Computed values

Pt2InTe3 (P-3m1) by r2SCAN+rVV10 → absorptive part of the interband relative permittivity at 0.5 eV 46, absorptive part of the interband relative permittivity at 0.75 eV 37, absorptive part of the interband relative permittivity at 1 eV 40, absorptive part of the interband relative permittivity at 1.25 eV 37, absorptive part of the interband relative permittivity at 1.5 eV 30, absorptive part of the interband relative permittivity at 2 eV 24
Y₆In₅Ga (Cmmm, orthorhombic) by r²SCAN → absorptive part of the interband relative permittivity at 0.5 eV 12, absorptive part of the interband relative permittivity at 0.75 eV 16, absorptive part of the interband relative permittivity at 1 eV 37, absorptive part of the interband relative permittivity at 1.25 eV 44, absorptive part of the interband relative permittivity at 1.5 eV 34, absorptive part of the interband relative permittivity at 2 eV 26